When Fm-3m Ag(111) on R-3c TeO3(0001) is calculated with r2SCAN+rVV10 with HSE06 band edges (remark: this method failed a lab check: a barrier's change between two metals on one substrate), the electron injection barrier is -0.103 eV and the hole injection barrier is 3.25 eV.

We ran HSE06 on FeB (No. 187) and found that its lowest zone-center optical phonon frequency (negative if imaginary) is 562.5 1/cm.

When Sr3Ga4 (No. 63) is calculated with r2SCAN, the unscreened free-electron (Drude) plasma energy is 2.84 eV, the smallest principal Drude plasma energy ħω_p is 1.61 eV, the energy of the lowest plasmon mode is 11.31 eV, the plasmonic figure of merit −ε′/ε″ at 633 nm is 0.28, the solar absorptance α_s (opaque) is 40 % and the T_lum (film thickness 10 nm) is 29 %.

We ran r2SCAN on Y2CrMnC4 (Pmm2) and found that its max. atomic moment is 2.61 μ_B, its saturation magnetisation μ_0M_s is 0.00 T, its abs(P(E_F)) is 0.00 % and its energy gain of the FM state over the most stable alternative spin configuration is -43.3 meV per magnetic atom.

When Ca3BCNCl2 (No. 62) (evaluated at temperature T = 300 K) is calculated with r2SCAN, the phonon thermal conductivity along the a axis is 1.7 W m-1 K-1, the b-axis lattice thermal conductivity is 5.7 W m-1 K-1 and the κ_lat (c axis) is 2.3 W m-1 K-1.

We ran r2SCAN on Cu4ZrS4 (No. 121) and found that its incompressibility is 66 GPa.

We ran r2SCAN on Ag6Ga5 (No. 12) and found that its R at λ = 450 nm is 79 %, its R at λ = 550 nm is 81 %, its R at λ = 633 nm is 81 % and its R at λ = 650 nm is 81 %.

When AgCd2GaSe4 (No. 6) is calculated with r2SCAN+rVV10, the mean atoms-in-molecules (AIM) basin volume for Ag is 23.0 Å3, the mean atoms-in-molecules (AIM) basin volume for Cd is 22.3 Å3, the mean atoms-in-molecules (AIM) basin volume for Ga is 15.8 Å3 and the mean atoms-in-molecules (AIM) basin volume for Se is 32.7 Å3.

When Co7NiSi16 (No. 225) is calculated with r2SCAN, the V/N is 12.5 Å³/atom.

When SiGeS4 (P-3m1) (2 + 2 superlattice) is calculated with rVV10, the formation energy per atom is -0.44 eV atom⁻¹.

We ran r2SCAN on AgMgAlF6 (No. 163) and found that its average net Bader charge per Ag atom is 0.84 e, its average net Bader charge per Mg atom is 1.79 e, its average net Bader charge per Al atom is 2.63 e and its average net Bader charge per F atom is -0.88 e.

We ran r2SCAN on SrAuZn (No. 62) and found that its DOS within ~0.4 eV of E_F is 0.551 states/eV per atom.

We ran r2SCAN with HSE06 band edges on a europium-for-yttrium substitution in Y2Mo3O12 (No. 113) (under the most favorable growth conditions for the defect) and found that its formation energy at the VBM for charge state +2 is 0.54 eV, its formation energy at the VBM for charge state +1 is 0.23 eV, its formation energy at the VBM for charge state 0 is 0.06 eV and its formation energy at the VBM for charge state -1 is 3.69 eV.

We ran r2SCAN on Sc5SiS4 (No. 87) and found that its DOS within ~0.4 eV of E_F is 0.422 states/eV per atom.

We ran r2SCAN on Zr2Zn2Ga (C2/m) and found that its 4d-projected electron count per Zr site in the occupied bands is 3.3, its normalized first moment of the occupied Zr 4d projected density of states about E_F is -1.52 eV, its 3d-projected electron count per Zn site in the occupied bands is 9.9, its normalized first moment of the occupied Zn 3d projected density of states about E_F is -7.31 eV, its 4s-projected electron count per Ga site in the occupied bands is 1.3 and its normalized first moment of the occupied Ga 4s projected density of states about E_F is -6.87 eV.

When TiRhIn (No. 189) is calculated with r2SCAN, the V/N is 16.9 Å³/atom.

When a fluorine-for-oxygen substitution next to a strontium-for-lanthanum substitution in rhombohedral LaAlO3 is calculated with HSE06, the pairing energy for F_O^• + Sr_La^× ⇌ (F_O–Sr_La)^• (energy released on pairing) is 0.14 eV and the pairing energy for F_O^• + Sr_La′ ⇌ (F_O–Sr_La)^× (energy released on pairing) is 0.27 eV.

We ran r2SCAN + SOC on electrons as charge carriers in Sr2GaNbO6 (No. 87) and found that its absolute Seebeck coefficient S(T = 300 K) at doping level N = 1e+18 cm⁻³ is -697 μV K⁻¹, its absolute Seebeck coefficient S(T = 300 K) at doping level N = 1e+19 cm⁻³ is -500 μV K⁻¹, its absolute Seebeck coefficient S(T = 300 K) at doping level N = 1e+20 cm⁻³ is -308 μV K⁻¹ and its absolute Seebeck coefficient S(T = 300 K) at doping level N = 1e+21 cm⁻³ is -142 μV K⁻¹.

We ran r2SCAN on Ca2CuZn4Si3 (No. 115) and found that its imaginary part of the interband dielectric function at 0.5 eV is 20, its imaginary part of the interband dielectric function at 0.75 eV is 17, its imaginary part of the interband dielectric function at 1 eV is 20, its imaginary part of the interband dielectric function at 1.25 eV is 16, its imaginary part of the interband dielectric function at 1.5 eV is 16 and its imaginary part of the interband dielectric function at 2 eV is 14.

We ran r2SCAN+rVV10 on Na3PTe4 (No. 217) and found that its electronic DOS at the Fermi energy is 0.048 per eV per atom.

We ran r2SCAN with HSE06 band edges on Ni4B3 on AlN(10-10) (remark: this method failed its lab check) and found that its electron injection barrier is 2.61 eV and its hole injection barrier is 3.00 eV.

When Mn3In4Cl10 (I4/mmm) is calculated with r2SCAN+U+rVV10, the formation energy per atom is -1.29 eV atom⁻¹.

We ran r2SCAN+U on Ag2CuFeO4 (No. 10) (evaluated at temperature T = 300 K) and found that its phonon thermal conductivity along the a axis is 18 W m-1 K-1, its b-axis lattice thermal conductivity is 19 W m-1 K-1 and its κ_lat (c axis) is 31 W m-1 K-1.

We ran r2SCAN on an indium-for-gallium substitution next to the gallium vacancy in beta-Ga2O3 (remark: In_Ga–v_Ga can rearrange into a lower defect; the host may rearrange around v_Ga(-2); v_Ga can rearrange into a lower defect) and found that its pairing energy for In_Ga^× + V_Ga′′ ⇌ (In_Ga–V_Ga)′′ (energy released on pairing) is 0.22 eV.